crystal & symmetry & functional & remark & result \\
\hline
Ca$_4$HfN$_4$ & P$\bar{1}$ & HSE & - & cell volume V (Z = 2) 302.4 Å³ \\
Sc$_3$HfCo$_4$ & Pmmm & GGA-PBEsol & - & cell volume V (8 atoms) 117.7 Å³ \\
Heusler TaNi$_2$Al & - & GGA-PBEsol & - & cell volume V (16 atoms) 207.5 Å³ \\
Zr$_3$Nb$_3$C$_4$ & P3m1 & MACE-MPA-0 (machine-learned potential) & - & cell volume V 146.3 Å³; number of atoms in the cell 10; volume per atom 14.63 Å³ \\
CaPd$_5$Sn & P4/mmm & r²SCAN & - & cell volume V 125.9 Å³; number of formula units Z 1; volume per atom 17.98 Å³ \\
GaAlN$_2$ & P3m1 & GGA-PBE & - & cell volume V 89.57 Å³; number of formula units Z 2 \\
Tl$_2$Ag$_2$PuTe$_4$ & C2/m & r²SCAN+rVV10 & - & cell volume V 550.1 Å³; number of formula units Z 2; volume per atom 30.56 Å³ \\
HfGeSi$_4$N$_8$ & I$\bar{4}$ & GGA-PBE & - & cell volume V (Z = 2) 309.1 Å³ \\
SiN & Cmc21 & r²SCAN & - & cell volume V (16 atoms) 201.4 Å³ \\
Mn$_6$Fe$_7$ & R3m & r²SCAN & - & cell volume V (hexagonal axes) 498.0 Å³; number of formula units Z 3 \\
BeMnSe$_2$ & I$\bar{4}$2d & r²SCAN+rVV10 & - & cell volume V 327.2 Å³; number of formula units Z 4 \\
Cd2Hg3Te5 & I-4m2 & GGA-PBEsol & - & cell volume V 687.4 Å³; number of formula units Z 2 \\
TlSbSeTe & R3m & r²SCAN & - & cell volume V (hexagonal axes) 379.6 Å³; number of atoms in the cell 12 \\
tetragonal CaTiO$_3$ & - & rigid-ion Morse (force field) & - & cell volume V 225.7 Å³; number of formula units Z 4 \\
C$_{24}$H$_{14}$N$_2$O$_2$Se$_2$ & P2$_1$/c & rVV10 & - & cell volume V 895.9 Å³; number of formula units Z 2 \\
Zn$_3$MoO$_6$ & R$\bar{3}$ & GGA-PBEsol & - & cell volume V (hexagonal axes) 653.5 Å³; number of formula units Z 6 \\
Cu$_2$InBS$_4$ & I$\bar{4}$2m & r²SCAN & - & cell volume V (16 atoms) 276.5 Å³; volume per atom 17.28 Å³ \\
A15 Mo3Sn & Pm-3n & r²SCAN & - & cell volume V (8 atoms) 132.5 Å³ \\
Rh$_5$Sn & Cmmm & HSE & - & cell volume V (12 atoms) 173.0 Å³; volume per atom 14.42 Å³ \\
La4Sb3H3 & I-43d & r²SCAN & - & cell volume V 928.8 Å³; number of formula units Z 4; volume per atom 23.22 Å³ \\
Fe2TcBr8 & C2/m & r²SCAN+U+rVV10 & - & cell volume V (22 atoms) 647.2 Å³ \\
Ni$_5$PtB$_6$ & Cm & r²SCAN & - & cell volume V (Z = 2) 220.7 Å³; volume per atom 9.196 Å³ \\
In$_2$CoAu$_3$Sn$_3$ & P3m1 & SevenNet-l3i5 (machine-learned potential) & not the ground state; doubtful: it relaxed to a cell whose proportions differ from the given one's by over 8% & cell volume V (9 atoms) 211.7 Å³ \\
Hf$_4$BN$_3$ & I4/mmm & r²SCAN+rVV10 & - & cell volume V (Z = 2) 192.6 Å³; volume per atom 12.04 Å³ \\
La4BiAs2 & Cmcm & r²SCAN+rVV10 & - & cell volume V 922.0 Å³; number of formula units Z 4; volume per atom 32.93 Å³ \\
In4AlAs2Sb3 & R3m & GGA-PBEsol & - & cell volume V (hexagonal axes) 942.3 Å³; number of formula units Z 3 \\
CsSnBr$_3$ & I4/mcm & MACE-MPA-0 (machine-learned potential) & - & cell volume V (20 atoms) 810.8 Å³ \\
MnCo$_4$ & I4/m & MEAM (force field) & - & cell volume V (10 atoms) 111.5 Å³ \\
CaAl$_2$ZrO$_6$ & R32 & rigid-ion Morse (force field) & - & cell volume V (hexagonal axes, 30 atoms) 298.4 Å³ \\
GaNbO$_4$ & F$\bar{4}$3m & r²SCAN & - & cell volume V 599.3 Å³; number of atoms in the cell 24; volume per atom 24.97 Å³ \\
Ca$_2$PdBi$_2$ & C2/m & r²SCAN+rVV10 & - & cell volume V 544.2 Å³; number of atoms in the cell 20 \\
CdSn2Br6 & C2/m & LDA & - & cell volume V 506.9 Å³; number of atoms in the cell 18 \\